The Al–Zr antisite pair in Zr2Al3 in Fdd2 (charge: 0) was studied in r2SCAN meta-GGA, where its energy to exchange two nearby atoms equals 2.78 eV.
The Al–In antisite pair in CuAu-I InAlAs2 (charge: 0) was studied in r2SCAN+rVV10, where its energy to exchange two nearby atoms equals -0.06 eV.
The Li–Pr antisite pair in LiPr2(CN2)2F3 in C2/c (charge: 0) was studied in r2SCAN meta-GGA, where its energy to exchange two nearby atoms equals 2.77 eV.
The Se–Ti antisite pair in TiSe5 in Cmcm (charge: 0) was studied in r2SCAN+rVV10, where its energy to exchange two nearby atoms equals 2.49 eV.
Within r2SCAN meta-GGA, Ni and Pt on each other's sites in Ni7PtSi8 in P-1 (charge: 0) is found to have an energy to exchange two nearby atoms of -0.01 eV.
B and Si on each other's sites in Nb5Si3B in P63/mcm (charge: 0) was studied in r2SCAN meta-GGA, where its energy to exchange two nearby atoms equals 2.80 eV.